Computed values

Task: estimate the rev-vdW-DF2 result for Pt3Se4 (platinum selenide) [R-3m, no. 166].
Answer: unit cell volume (hexagonal axes) 422.3 Å³ and number of atoms in the cell 21